At the DFT (r2SCAN) level, Li₄NpO₅ [I4/m] shows a vibrational entropy (50 K) of 8 J/(mol K), a vibrational entropy (100 K) of 37 J/(mol K), a vibrational entropy (200 K) of 116 J/(mol K), a vibrational entropy (298 K) of 187 J/(mol K), a vibrational entropy (600 K) of 340 J/(mol K) and a vibrational entropy (1000 K) of 462 J/(mol K).
At the r2SCAN+rVV10 level, Ba4As2S [I-42d] shows a vibrational entropy (50 K) of 56.7 J/(mol K), a vibrational entropy (100 K) of 141.4 J/(mol K), a vibrational entropy (200 K) of 249.9 J/(mol K), a vibrational entropy (298 K) of 317.1 J/(mol K), a vibrational entropy (600 K) of 438.2 J/(mol K) and a vibrational entropy (1000 K) of 527.1 J/(mol K).
At the DFT (r2SCAN) level, HfZr₃C₄ [Pm3̄m] shows a vibrational entropy (50 K) of 4.8 J/(mol K), a vibrational entropy (100 K) of 28.8 J/(mol K), a vibrational entropy (200 K) of 88.0 J/(mol K), a vibrational entropy (298 K) of 140.8 J/(mol K), a vibrational entropy (600 K) of 260.0 J/(mol K) and a vibrational entropy (1000 K) of 356.8 J/(mol K).
At the DFT (r2SCAN) level, AuBe5-type ZrCu₅ shows a vibrational entropy (50 K) of 17.4 J/(mol K), a vibrational entropy (100 K) of 65.4 J/(mol K), a vibrational entropy (200 K) of 146.4 J/(mol K), a vibrational entropy (298 K) of 201.0 J/(mol K), a vibrational entropy (600 K) of 302.4 J/(mol K) and a vibrational entropy (1000 K) of 378.0 J/(mol K).
At the DFT (r2SCAN) level, K2NaRuF6 [P21/c] shows a vibrational entropy (50 K) of 33 J/(mol K), a vibrational entropy (100 K) of 100 J/(mol K), a vibrational entropy (200 K) of 213 J/(mol K), a vibrational entropy (298 K) of 295 J/(mol K), a vibrational entropy (600 K) of 457 J/(mol K) and a vibrational entropy (1000 K) of 582 J/(mol K).
According to DFT (r2SCAN), tetragonal MgF₂ has a vibrational entropy (50 K) of 1.8 J/(mol K), a vibrational entropy (100 K) of 10.2 J/(mol K), a vibrational entropy (200 K) of 34.2 J/(mol K), a vibrational entropy (298 K) of 56.1 J/(mol K), a vibrational entropy (600 K) of 102.3 J/(mol K) and a vibrational entropy (1000 K) of 139.2 J/(mol K). Measurements on it find a standard entropy of 57.2 J/(mol K) (rutile, 298 K).
At the r2SCAN+rVV10 level, Ba5TeSe4 [Immm] shows a vibrational entropy (50 K) of 82 J/(mol K), a vibrational entropy (100 K) of 207 J/(mol K), a vibrational entropy (200 K) of 366 J/(mol K), a vibrational entropy (298 K) of 463 J/(mol K), a vibrational entropy (600 K) of 635 J/(mol K) and a vibrational entropy (1000 K) of 762 J/(mol K).
At the DFT (r2SCAN) level, BaCaCuO₃ [C2/m] shows a vibrational entropy (50 K) of 9.6 J/(mol K), a vibrational entropy (100 K) of 39.0 J/(mol K), a vibrational entropy (200 K) of 99.6 J/(mol K), a vibrational entropy (298 K) of 147.6 J/(mol K), a vibrational entropy (600 K) of 243.6 J/(mol K) and a vibrational entropy (1000 K) of 318.0 J/(mol K).